formula, space group, functional, result
tetragonal BaCu₂As₂, "P4/mmm, No. 123", rev-vdW-DF2, conventional cell volume (5 atoms) 107.7 Å³; volume per atom 21.53 Å³
orthorhombic TiMnCo, "Imma, No. 74", DFT-r2SCAN, volume of the conventional unit cell 162.4 Å³; number of atoms in the cell 12
Cd2HgZn2Se4S, Cm, DFT-PBE, cell volume (20 atoms) 530.5 Å³
PbGe2Si3C3Sn3, Cm, DFT (LDA), volume of the conventional unit cell 457.0 Å³; number of formula units Z 2; volume per atom 19.04 Å³
monoclinic Ni₃In₂Bi₂, "C2/m, No. 12", DFT-PBEsol, conventional cell volume 265.5 Å³; number of atoms in the cell 14
monoclinic AlNbO₄, -, DFT-r2SCAN, cell volume 281.8 Å³; number of formula units Z 4
orthorhombic RbKFeO₂, "P2₁2₁2₁, No. 19", PBE+U, unit-cell volume 492.6 Å³; number of formula units Z 4; volume per atom 24.63 Å³
CoIr4Al5, P4/mmm, DFT-r2SCAN, conventional cell volume (10 atoms) 130.3 Å³
AgGeF3, P1, DFT-r2SCAN, conventional cell volume (Z = 15) 1087 Å³
monoclinic Ta₂V₂C₃, "C2/m, No. 12", DFT-r2SCAN, cell volume V (14 atoms) 157.9 Å³
rhombohedral HfSnS₄, "R-3m, No. 166", DFT-PBEsol, unit cell volume (hexagonal axes) 385.3 Å³; number of atoms in the cell 18; volume per atom 21.40 Å³
tetragonal TiPt₅Cd₂, "P4/mmm, No. 123", DFT-r2SCAN, unit-cell volume 128.1 Å³; number of formula units Z 1